Within G0W0 from r²SCAN, ZrTe₂ in P3̄m1 is found to have a τe at 2 eV (G₀W₀) of 4.0 fs, an inelastic mean free path of electrons at 2 eV from one-shot GW of 1.5 nm, an inelastic mean free path of electrons at 5 eV from one-shot GW of 1.35 nm, a G0W0 hole lifetime at 2 eV of 7.0 fs and a hole λ_inel (2 eV, G₀W₀) of 3.0 nm. Within G0W0 from r²SCAN, Fe₂Pd in P4/mmm (start: r²SCAN) is found to have a τe at 2 eV (G₀W₀) of 2.6 fs, an inelastic mean free path of electrons at 2 eV from one-shot GW of 0.9 nm, a G0W0 hole lifetime at 2 eV of 6.9 fs, a hole λ_inel (2 eV, G₀W₀) of 1.4 nm, an inelastic mean free path of electrons at 5 eV from one-shot GW of 1.0 nm and a majority-to-minority spin ratio of the inelastic mean free path of 2 eV electrons in the G₀W₀ approximation of 33.8. Within G0W0 from r²SCAN, TiTaC₂ in P4₂/mmc is found to have a τe at 2 eV (G₀W₀) of 6.6 fs, an inelastic mean free path of electrons at 2 eV from one-shot GW of 2.6 nm, an inelastic mean free path of electrons at 5 eV from one-shot GW of 0.9 nm, a G0W0 hole lifetime at 2 eV of 16.2 fs and a hole λ_inel (2 eV, G₀W₀) of 11.0 nm.